Computed values

Ba6Y2Fe4O15 in P2/c, no. 13 by r2SCAN+U → hole mass (along c) 7.9 m_e
RbSr2Cr2F11 in I4/mmm, no. 139 by r2SCAN+U → hole mass (in the ab plane) 18 m_e
InAlCr2O6 in R3, no. 146 by r2SCAN+U → hole mass (in the ab plane) 11 m_e, hole mass (along c) 6.0 m_e
AgGe2AsSe6 in C2/c, no. 15 by r2SCAN+rVV10 → hole mass (at 22° from c) 0.67 m_e, hole mass (at 22° from the normal to the bc plane) 0.81 m_e, hole mass (along b) 1.5 m_e
C5H11NO in P21/c, no. 14 by r2SCAN+rVV10 → hole mass (along c) 14 m_e, hole mass (along b) 48 m_e
melilite-type K2CoV2O7 by r2SCAN+U → hole mass (in the ab plane) 7.5 m_e
ZnInAlF6 in Imma, no. 74 by r2SCAN → hole mass (along a) 4.3 m_e, hole mass (along b) 17 m_e, hole mass (along c) 19 m_e
KNaLaCl5 in C2/c, no. 15 by r2SCAN+rVV10 → hole mass (at 2° from [10−1]) 1.5 m_e, hole mass (along b) 26 m_e, hole mass (at 10° from [101]) 38 m_e
olivine-type LiInSiO4 by r2SCAN → hole mass (along b) 1.5 m_e, hole mass (along c) 9.8 m_e, hole mass (along a) 34 m_e
YZnNpO6 in P-31c, no. 163 by r2SCAN → hole mass (in the ab plane) 4.8 m_e, hole mass (along c) 6.1 m_e
HoErCF2 in P3m1, no. 156 by r2SCAN → hole mass (in the ab plane) 1.6 m_e, hole mass (along c) 16 m_e
C26H38N6S2 in P-1, no. 2 by r2SCAN+rVV10 → hole mass (at 7° from b) 50 m_e
RbNiInCl6 in P312, no. 149 by r2SCAN+U+rVV10 → hole mass (in the ab plane) 5.1 m_e, hole mass (along c) 49 m_e
nitromagnesite (Mg(NO3)2·6H2O) by r2SCAN+rVV10 → hole mass (at 2° from the normal to the bc plane) 16 m_e, hole mass (along b) 29 m_e
Bi2TeSe2 in R3m, no. 160 by r2SCAN+rVV10 → hole mass (in the ab plane) 0.33 m_e, hole mass (along c) 0.52 m_e
TlPb4Sb3O13 in R3m by r2SCAN → hole mass (in the ab plane) 8.6 m_e, hole mass (along c) 8.0 m_e